First-principles data

According to GGA-PBEsol, InAl2P2As (Cm) has an E_f of -0.4 eV atom⁻¹.
At the GGA-PBEsol level, CdPt5P (P4/mmm) shows an E_f of -0.4 eV atom⁻¹.
According to r²SCAN, V2MnNi9 (P4/mmm, no. 123) has an E_f of -0.2 eV atom⁻¹.
At the r2SCAN+rVV10 level, C9H10Cl2N2 (P-1, no. 2) shows an E_f of -0.2 eV atom⁻¹.
According to r²SCAN, LiSr2ReN4 (P21/m, no. 11) has an E_f of -1.0 eV atom⁻¹.
At the r2SCAN+rVV10 level, La2CoSb4 (P-4m2) shows an E_f of -0.9 eV atom⁻¹.
At the r²SCAN level, LaAg4In2 (I4/mmm, no. 139) shows an E_f of -0.3 eV atom⁻¹.
According to GGA-PBEsol, NbCu2 (Immm, no. 71) has an E_f of 0.1 eV atom⁻¹.
At the rVV10 level, WMoTe4 (R3m, no. 160) shows an E_f of -0.1 eV atom⁻¹.
According to r2SCAN+rVV10, PbIn2I6 (R3, no. 146) has an E_f of -0.6 eV atom⁻¹.
At the r²SCAN level, NiAl8 (I4/mmm, no. 139) shows an E_f of -0.1 eV atom⁻¹.
According to PBEsol+D3(BJ), K2PbSnBi2 (P3m1, no. 156) has an E_f of -0.3 eV atom⁻¹.
At the r²SCAN level, Pt7Cu3 (C2/m, no. 12) shows an E_f of -0.1 eV atom⁻¹.
At the r2SCAN+U level, Ni2MnRhO6 (R3, no. 146) shows an E_f of -1.3 eV atom⁻¹.
At the r2SCAN+rVV10 level, AgPd2F5 (C2/m) shows an E_f of -1.3 eV atom⁻¹.
According to r2SCAN+rVV10, C8H9NO (P-1, no. 2) has an E_f of -0.2 eV atom⁻¹.
According to PET-OMAD-S+D3(BJ) (machine-learned potential), K2Li2HfS4 (C2/m, no. 12) has an E_f of -1.6 eV atom⁻¹.
At the r²SCAN level, WMoNi2P4 (P-6m2, no. 187) shows an E_f of -0.6 eV atom⁻¹.
At the r2SCAN+rVV10 level, BaNi (P63/mmc, no. 194) shows an E_f of 0.1 eV atom⁻¹.
According to r²SCAN, KY2AgO4 (P-3m1, no. 164) has an E_f of -2.7 eV atom⁻¹.
At the revTPSS level, KB6 (Pm-3m) shows an E_f of 0.0 eV atom⁻¹.
According to r2SCAN+U, PbTi2O5 (Pmmn) has an E_f of -2.8 eV atom⁻¹.
According to r²SCAN, NaAlTi3O8 (Cm) has an E_f of -3.2 eV atom⁻¹.
At the PET-MAD-S 1.6+D3(BJ) (machine-learned potential) level, AuSnAs (R3m, no. 160) shows an E_f of 0.0 eV atom⁻¹.